Simulation summary

Sr$_{3}$As$_{2}$ in P$\bar{3}$m1 by r²SCAN+rVV10 -> C$_{V}$ at 50 K 58.0 J/(mol K), C$_{V}$ at 100 K 99.0 J/(mol K), C$_{V}$ at 200 K 117.0 J/(mol K), C$_{V}$ at 298 K 121.5 J/(mol K), C$_{V}$ at 600 K 124.0 J/(mol K), C$_{V}$ at 1000 K 124.5 J/(mol K)
ordered Mg$_{0.5}$Cd$_{0.5}$GeAs$_{2}$ in I$\bar{4}$ by r²SCAN+rVV10 -> C$_{V}$ at 50 K 30.4 J/(mol K), C$_{V}$ at 100 K 60.0 J/(mol K), C$_{V}$ at 200 K 85.6 J/(mol K), C$_{V}$ at 298 K 92.8 J/(mol K), C$_{V}$ at 600 K 98.0 J/(mol K), C$_{V}$ at 1000 K 99.2 J/(mol K)